{"compound": "1T-PdSe2", "space_group": "P-3m1", "method": "LDA", "unit cell volume (Z = 1) [Å³]": 56.05}
{"compound": "sodium lithium cadmium oxide NaLiCdO2", "space_group": "P3m1", "method": "r2SCAN", "volume of the conventional unit cell [Å³]": 61.80, "number of formula units Z": 1, "volume per atom [Å³]": 12.36}
{"compound": "epsilon-Ni3N", "method": "r2SCAN+rVV10", "unit-cell volume [Å³]": 76.04, "number of formula units Z": 2}
{"compound": "MnCoNi4 intermetallic", "space_group": "Pmm2", "method": "PBEsol", "cell volume [Å³]": 63.30, "number of formula units Z": 1}
{"compound": "YCo2 intermetallic", "space_group": "P4/nmm", "method": "PBE", "unit cell volume [Å³]": 104.8, "number of atoms in the cell": 6}
{"compound": "Pt2NiAl3", "space_group": "P-4m2", "method": "EAM (force field)", "unit cell volume (Z = 1) [Å³]": 97.08}
{"compound": "cadmium mercury phosphide Cd3Hg3P4", "space_group": "P-42m", "method": "PBE", "unit-cell volume [Å³]": 252.3, "number of atoms in the cell": 10, "volume per atom [Å³]": 25.23}
{"compound": "Ba3 Ca1 Ge2 O9", "space_group": "P-3m1", "method": "PBEsol", "volume of the conventional unit cell [Å³]": 201.8, "number of formula units Z": 1, "volume per atom [Å³]": 13.45}
{"compound": "actinium scandium indium fluoride AcSc7In8F48", "space_group": "R-3", "method": "r2SCAN0", "cell volume V (hexagonal axes, Z = 3) [Å³]": 3101}
{"compound": "lutetium aluminum niobium oxide LuAlNb2O8", "space_group": "Cm", "method": "PBEsol", "unit-cell volume (24 atoms) [Å³]": 318.0}
{"compound": "Mo2S3Se", "space_group": "C2/m", "method": "PBE+D3(BJ)", "cell volume [Å³]": 428.7, "number of formula units Z": 4}
{"compound": "aluminum tantalum oxide AlTaO4", "space_group": "P-4m2", "method": "PET-MAD-S 1.6+D3(BJ) (machine-learned potential)", "cell volume V (6 atoms) [Å³]": 58.55, "volume per atom [Å³]": 9.758}